{"compound": "VKCsBr6", "space_group": "Cm", "method": "r²SCAN+U+rVV10", "ΔEf [eV per atom]": -1.37}
{"compound": "Ga3Pt2Y", "space_group": "C2/m", "method": "r2SCAN", "ΔEf [eV per atom]": -0.91}
{"compound": "IrSF", "space_group": "P3m1", "method": "HSE06", "remark": "doubtful: it includes the strain energy of another functional's geometry", "ΔEf [eV per atom]": -0.94}
{"compound": "K4SSe", "space_group": "P4/mmm", "method": "MS-B86bl", "ΔEf [eV per atom]": -1.09}
{"compound": "MoInPbF6", "space_group": "P-31c", "method": "r²SCAN+U", "ΔEf [eV per atom]": -2.44}
{"compound": "Zr2Hf", "space_group": "Cmcm", "method": "PET-OMAD-S (machine-learned potential)", "ΔEf [eV per atom]": 0.00}
{"compound": "TaWS3Te", "space_group": "Cm", "method": "rVV10", "ΔEf [eV per atom]": -0.76}
{"compound": "CuMgO2", "space_group": "Cmme", "method": "TM", "remark": "doubtful: it includes the strain energy of another functional's geometry", "ΔEf [eV per atom]": -1.71}